Computed values

r2SCAN meta-GGA run on CaNi2Si (Pmmn, No. 59) finished: field gradient Vzz (Ca) = -4.04 ×10²¹ V/m², field gradient's asymmetry (Ca) = 0.18, quadrupole coupling size (Ca) = 3.98 MHz, highest NQR line (Ca) = 0.851 MHz, field gradient Vzz (Ni) = 5.34 ×10²¹ V/m², field gradient's asymmetry (Ni) = 0.35
r2SCAN meta-GGA run on stenonite (Sr2Al(CO3)F5) finished: field gradient Vzz (Al) = -0.17 ×10²¹ V/m², field gradient's asymmetry (Al) = 0.98, quadrupole coupling size (Al) = 0.602 MHz, highest NQR line (Al) = 0.160 MHz, field gradient Vzz (C) = 3.05 ×10²¹ V/m², field gradient's asymmetry (C) = 0.10
r2SCAN meta-GGA run on MgNb3Se6 (P6_322, No. 182) finished: field gradient Vzz (Mg) = -0.64 ×10²¹ V/m², field gradient's asymmetry (Mg) = 0.00, quadrupole coupling size (Mg) = 3.10 MHz, highest NQR line (Mg) = 0.929 MHz, field gradient Vzz (Se) = -4.67 ×10²¹ V/m², field gradient's asymmetry (Se) = 0.83
r2SCAN meta-GGA run on Ti2VCo3 (P-3m1) finished: field gradient Vzz (Ti) = 0.29 ×10²¹ V/m², field gradient's asymmetry (Ti) = 0.00, quadrupole coupling size (Ti) = 1.71 MHz, highest NQR line (Ti) = 0.366 MHz, field gradient Vzz (V) = -0.43 ×10²¹ V/m², field gradient's asymmetry (V) = 0.00
r2SCAN meta-GGA run on Sc2RhGe (P21/m) finished: field gradient Vzz (Rh) = 9.70 ×10²¹ V/m², field gradient's asymmetry (Rh) = 0.57, field gradient Vzz (Ge) = 12.2 ×10²¹ V/m², field gradient's asymmetry (Ge) = 0.16, quadrupole coupling size (Ge) = 58.0 MHz, highest NQR line (Ge) = 9.65 MHz
r2SCAN meta-GGA run on Li2C2O4 (P2_1/c, No. 14) finished: field gradient Vzz (Li) = 0.107 ×10²¹ V/m², field gradient's asymmetry (Li) = 0.81, quadrupole coupling size (Li) = 0.104 MHz, highest NQR line (Li) = 0.057 MHz, field gradient Vzz (C) = 3.95 ×10²¹ V/m², field gradient's asymmetry (C) = 0.30
r2SCAN meta-GGA run on Pa(SO4)2Cl (P-3m1, No. 164) finished: field gradient Vzz (Pa) = 46.5 ×10²¹ V/m², field gradient's asymmetry (Pa) = 0.00, field gradient Vzz (S) = -5.20 ×10²¹ V/m², field gradient's asymmetry (S) = 0.00, quadrupole coupling size (S) = 8.73 MHz, highest NQR line (S) = 4.37 MHz
r2SCAN meta-GGA run on MgAgZn2 (P4mm, No. 99) finished: field gradient Vzz (Mg) = 0.00 ×10²¹ V/m², field gradient Vzz (Ag) = -0.10 ×10²¹ V/m²
r2SCAN+rVV10 run on TlHgCl3 (Pnma) finished: field gradient Vzz (Tl) = -3.25 ×10²¹ V/m², field gradient's asymmetry (Tl) = 0.42
r2SCAN+U run on BaMn2V2O8 (I4_1/acd, No. 142) finished: field gradient Vzz (Ba) = -1.07 ×10²¹ V/m², field gradient's asymmetry (Ba) = 0.00, quadrupole coupling size (Ba) = 6.10 MHz, highest NQR line (Ba) = 3.05 MHz, field gradient Vzz (Mn) = 1.47 ×10²¹ V/m², field gradient's asymmetry (Mn) = 0.76
r2SCAN meta-GGA run on Sc3IrCu2Al3 (P-62m, No. 189) finished: field gradient Vzz (Sc) = 1.77 ×10²¹ V/m², field gradient's asymmetry (Sc) = 0.02, quadrupole coupling size (Sc) = 9.43 MHz, highest NQR line (Sc) = 2.02 MHz, field gradient Vzz (Cu) = -0.99 ×10²¹ V/m², field gradient's asymmetry (Cu) = 0.00
r2SCAN meta-GGA run on Ni2RhCu (I4/mmm, No. 139) finished: field gradient Vzz (Ni) = -1.11 ×10²¹ V/m², field gradient's asymmetry (Ni) = 0.00, quadrupole coupling size (Ni) = 4.36 MHz, highest NQR line (Ni) = 2.18 MHz, field gradient Vzz (Rh) = 0.17 ×10²¹ V/m², field gradient's asymmetry (Rh) = 0.00
r2SCAN meta-GGA run on NbCuGe (I4/mmm, No. 139) finished: field gradient Vzz (Nb) = -2.63 ×10²¹ V/m², field gradient's asymmetry (Nb) = 0.00, quadrupole coupling size (Nb) = 20.3 MHz, highest NQR line (Nb) = 3.39 MHz, field gradient Vzz (Cu) = -3.57 ×10²¹ V/m², field gradient's asymmetry (Cu) = 0.12
r2SCAN meta-GGA run on RbNaSnO3 (C2/c) finished: field gradient Vzz (Rb) = 8.19 ×10²¹ V/m², field gradient's asymmetry (Rb) = 0.18, quadrupole coupling size (Rb) = 26.4 MHz, highest NQR line (Rb) = 13.3 MHz, field gradient Vzz (Na) = 0.54 ×10²¹ V/m², field gradient's asymmetry (Na) = 0.12
r2SCAN meta-GGA run on Zn2Al (P-3m1, No. 164) finished: field gradient Vzz (Zn) = -1.70 ×10²¹ V/m², field gradient's asymmetry (Zn) = 0.00, quadrupole coupling size (Zn) = 5.03 MHz, highest NQR line (Zn) = 1.51 MHz, field gradient Vzz (Al) = 0.40 ×10²¹ V/m², field gradient's asymmetry (Al) = 0.00
r2SCAN+rVV10 run on RbAgHCl3 (C2/m, No. 12) finished: field gradient Vzz (Rb) = -1.56 ×10²¹ V/m², field gradient's asymmetry (Rb) = 0.09, quadrupole coupling size (Rb) = 5.03 MHz, highest NQR line (Rb) = 2.52 MHz, field gradient Vzz (Ag) = -20.2 ×10²¹ V/m², field gradient's asymmetry (Ag) = 0.02
r2SCAN meta-GGA run on Sr7SiN6 (Pbcn, No. 60) finished: field gradient Vzz (Si) = -0.33 ×10²¹ V/m², field gradient's asymmetry (Si) = 0.76
r2SCAN meta-GGA run on ordered Sr1.5Ca0.5Ga (Immm, No. 71) finished: field gradient Vzz (Ga) = 5.15 ×10²¹ V/m², quadrupole coupling size (Ga) = 21.3 MHz, highest NQR line (Ga) = 11.0 MHz
r2SCAN meta-GGA run on ScIn(PO4)2 (I-4m2, No. 119) finished: field gradient Vzz (Sc) = -0.40 ×10²¹ V/m², field gradient's asymmetry (Sc) = 0.00, quadrupole coupling size (Sc) = 2.11 MHz, highest NQR line (Sc) = 0.452 MHz, field gradient Vzz (In) = -0.86 ×10²¹ V/m², field gradient's asymmetry (In) = 0.00
r2SCAN meta-GGA run on VRhAs (Pnma, No. 62) finished: field gradient Vzz (As) = 3.19 ×10²¹ V/m², field gradient's asymmetry (As) = 0.64, quadrupole coupling size (As) = 24.0 MHz, highest NQR line (As) = 12.8 MHz
r2SCAN meta-GGA run on MnAlP (Pnma, No. 62) finished: field gradient Vzz (Mn) = -3.33 ×10²¹ V/m², field gradient's asymmetry (Mn) = 0.87, quadrupole coupling size (Mn) = 26.5 MHz, highest NQR line (Mn) = 7.17 MHz, field gradient Vzz (Al) = -0.90 ×10²¹ V/m², field gradient's asymmetry (Al) = 0.88
r2SCAN+rVV10 run on C16H22N4NiO10S2 (P-1, No. 2) finished: field gradient Vzz (Ni) = -8.24 ×10²¹ V/m², field gradient's asymmetry (Ni) = 0.17, quadrupole coupling size (Ni) = 32.3 MHz, highest NQR line (Ni) = 16.2 MHz, field gradient Vzz (S) = -1.12 ×10²¹ V/m², field gradient's asymmetry (S) = 1
r2SCAN meta-GGA run on Cr6BC3 (Amm2) finished: field gradient Vzz (B) = 0.32 ×10²¹ V/m², field gradient's asymmetry (B) = 0.46, quadrupole coupling size (B) = 0.315 MHz, highest NQR line (B) = 0.163 MHz
r2SCAN meta-GGA run on ScRh2Si (I4/mmm) finished: field gradient Vzz (Si) = -0.22 ×10²¹ V/m², field gradient's asymmetry (Si) = 0.00
r2SCAN meta-GGA run on Bi6ZnP2O14F2 (C2/c, No. 15) finished: field gradient Vzz (Zn) = -18.0 ×10²¹ V/m², field gradient's asymmetry (Zn) = 0.13, quadrupole coupling size (Zn) = 53.1 MHz, highest NQR line (Zn) = 15.9 MHz, field gradient Vzz (P) = 8.32 ×10²¹ V/m², field gradient's asymmetry (P) = 0.11
r2SCAN meta-GGA run on MoRh5Zn4 (P4/mmm, No. 123) finished: field gradient Vzz (Mo) = 4.01 ×10²¹ V/m², field gradient's asymmetry (Mo) = 0.00, quadrupole coupling size (Mo) = 2.14 MHz, highest NQR line (Mo) = 0.641 MHz
r2SCAN meta-GGA run on Ba2MgNbO6 (Fm-3m) finished: field gradient Vzz (Ba) = 0.00 ×10²¹ V/m², field gradient Vzz (Mg) = 0.00 ×10²¹ V/m², field gradient Vzz (Nb) = 0.00 ×10²¹ V/m², field gradient Vzz (O) = -2.06 ×10²¹ V/m², field gradient's asymmetry (O) = 0.00, quadrupole coupling size (O) = 1.27 MHz
r2SCAN meta-GGA run on PdTeSe (Pmn2_1, No. 31) finished: field gradient Vzz (Te) = 41.7 ×10²¹ V/m², field gradient's asymmetry (Te) = 0.38, field gradient Vzz (Se) = 27.1 ×10²¹ V/m², field gradient's asymmetry (Se) = 0.36
r2SCAN+rVV10 run on Mn(SeO4)2 (C2/m, No. 12) finished: field gradient Vzz (Mn) = -1.60 ×10²¹ V/m², field gradient's asymmetry (Mn) = 0.19, quadrupole coupling size (Mn) = 12.8 MHz, highest NQR line (Mn) = 3.81 MHz, field gradient Vzz (Se) = -10.6 ×10²¹ V/m², field gradient's asymmetry (Se) = 0.08
r2SCAN meta-GGA run on Ag2AsS3 (Imm2, No. 44) finished: field gradient Vzz (Ag) = 2.44 ×10²¹ V/m², field gradient's asymmetry (Ag) = 0.75, field gradient Vzz (As) = 10.8 ×10²¹ V/m², field gradient's asymmetry (As) = 0.85, quadrupole coupling size (As) = 81.5 MHz, highest NQR line (As) = 45.4 MHz
r2SCAN meta-GGA run on ZnCrSnS4 (Imma, No. 74) finished: field gradient Vzz (Zn) = 1.57 ×10²¹ V/m², field gradient's asymmetry (Zn) = 0.25, quadrupole coupling size (Zn) = 4.63 MHz, highest NQR line (Zn) = 1.37 MHz, field gradient Vzz (Cr) = -0.64 ×10²¹ V/m², field gradient's asymmetry (Cr) = 0.98
r2SCAN meta-GGA run on TiRuZn4 (F-43m, No. 216) finished: field gradient Vzz (Ti) = 0.00 ×10²¹ V/m², field gradient Vzz (Ru) = 0.00 ×10²¹ V/m², field gradient Vzz (Zn) = -1.60 ×10²¹ V/m², field gradient's asymmetry (Zn) = 0.00, quadrupole coupling size (Zn) = 4.71 MHz, highest NQR line (Zn) = 1.41 MHz